compound	symmetry	method	result
AcGe3	P63/mmc	r2SCAN	cell volume (8 atoms) 188.9 Å³; volume per atom 23.61 Å³
TiNi6Si	P4/mmm	r2SCAN	cell volume (8 atoms) 87.04 Å³
Li6Nb2O7	P-1, triclinic	r2SCAN	cell volume (Z = 1) 147.3 Å³
BiCl6Cs2Li	Fm-3m, cubic	HSE06	cell volume 1213 Å³; number of atoms in the cell 40
Sc3RhIn2	P4/mmm	r2SCAN	cell volume (6 atoms) 122.6 Å³; volume per atom 20.43 Å³
BaHf2LaO5	P4/mmm, tetragonal	r2SCAN+D3(BJ)-ATM	cell volume 134.7 Å³; number of formula units Z 1
BaBi6Sr	Fm-3m, cubic	r2SCAN+rVV10	cell volume 1043 Å³; number of formula units Z 4
BeGe2HgP4	Fmm2, orthorhombic	PBEsol	cell volume 622.3 Å³; number of atoms in the cell 32; volume per atom 19.45 Å³
CoPtNi2Si4	Pm	LDA	cell volume 98.48 Å³; number of atoms in the cell 8; volume per atom 12.31 Å³
RbNaCdSe2	Cccm	vdW-DF-cx	cell volume 600.3 Å³; number of formula units Z 4
GdLiMg2	I4/mmm, tetragonal	PBEsol	cell volume 192.1 Å³; number of formula units Z 2
Hg2S3SeTeZn3	Pm, monoclinic	r2SCAN	cell volume (20 atoms) 490.3 Å³
P2S3Ti3	P-62m, hexagonal	PBE	cell volume 135.4 Å³; number of formula units Z 1
Ti2InGe	P4/mmm	r2SCAN	cell volume 69.17 Å³; number of formula units Z 1; volume per atom 17.29 Å³
SnO2 (stannic oxide)	P3221, trigonal	PET-OMat-S+D3(BJ) (machine-learned potential)	cell volume 146.5 Å³; number of formula units Z 3; volume per atom 16.28 Å³
BrCl4Cs2HfI	I4mm, tetragonal	PBEsol	cell volume (Z = 2) 609.8 Å³; volume per atom 33.88 Å³
AsBaO3	Fm-3m, cubic	HSE06	cell volume (40 atoms) 516.9 Å³; volume per atom 12.92 Å³
ZrRuSi	P-62m	PET-OMAD-S (machine-learned potential)	cell volume 140.0 Å³; number of formula units Z 3
Ba8Fe7GaO28Si4	P2, monoclinic	r2SCAN+U	cell volume (48 atoms) 760.3 Å³
Ru2Ta	Immm, orthorhombic	r2SCAN	cell volume (6 atoms) 90.12 Å³; volume per atom 15.02 Å³
BiO8V2Y	I-4, tetragonal	MACE-MPA-0 (machine-learned potential)	cell volume (24 atoms) 307.1 Å³; volume per atom 12.80 Å³
CaBi2	Cmcm	PBEsol	cell volume (Z = 4) 358.5 Å³
CrInO3	R3c, rhombohedral	PBEsol	cell volume (hexagonal axes, 30 atoms) 324.6 Å³
Ga4AsN3	P-43m	GFN1-xTB (tight binding)	cell volume 121.6 Å³; number of formula units Z 1
Cs2SSe4Ta2Te	P1, triclinic	PBEsol	cell volume (10 atoms) 297.5 Å³
Ga4AsP3	P-43m	r2SCAN	cell volume (8 atoms) 166.8 Å³
S4VW	Cm, monoclinic	optB88-vdW	cell volume (Z = 2) 212.6 Å³
GeSi3	R3m, rhombohedral	PBEsol	cell volume (hexagonal axes) 249.2 Å³; number of formula units Z 3
Al3NAs2	P3m1	PET-OMat-S (machine-learned potential)	cell volume (Z = 2) 225.6 Å³
Gd3Sn	Pm-3m	r2SCAN	cell volume 116.4 Å³; number of formula units Z 1
CNb2Se2	P-3m1, trigonal	r2SCAN+rVV10	cell volume (Z = 1) 86.85 Å³; volume per atom 17.37 Å³
AlMoSb	I4mm, tetragonal	PET-OMAD-S (machine-learned potential)	cell volume 100.8 Å³; number of atoms in the cell 6